Computed values

| Formula | Space group | System | Theory | Remark | Result | observed |
|---|---|---|---|---|---|---|
| Ca2LaGaO | P4/mmm, No. 123 | - | DFT-r2SCAN | - | interband ε2 (3 eV) 8.8; interband ε2 (5 eV) 6.7 | - |
| BaIr(PO4)2 | C2/m, No. 12 | - | DFT-HSE06 | - | calculated band gap 1.56 eV | - |
| Nb2AlC MAX phase | P63/mmc | - | r²SCAN+D3 | without LO-TO splitting | top optical phonon 643 cm⁻¹ | - |
| GeSe2 | Fdd2, No. 43 | antimony on the germanium site, site 16b at 0.12 0.14 -0.02, in the growth that favours it most | r²SCAN+rVV10 with HSE06 band edges | - | formation energy with Fermi level in mid gap 1.08 eV | - |
| MnAu6Ga | C2/m, No. 12 | - | DFT-r2SCAN | - | mean Bader charge (Mn) 1.09 e; mean Bader charge (Au) -0.31 e; mean Bader charge (Ga) 0.74 e | - |
| U3O8 | Cmmm, No. 65 | started as C222 | DFT-r2SCAN | - | energy of formation -3.43 eV per atom | U3O8 (Amm2): formation enthalpy = -854.4 kcal/mol (298 K, combustion calorimetry) |
| TcI2F2 | Immm, No. 71 | - | DFT-HSE06 | - | calculated least direct gap 1.70 eV | - |
| Ba2ZnIn | Fm-3m, No. 225 | - | SCAN+rVV10 | - | density of states within about 0.2 eV of the Fermi level 0.758 states/eV per atom; mean Fermi velocity 4.823 10⁵ m/s | - |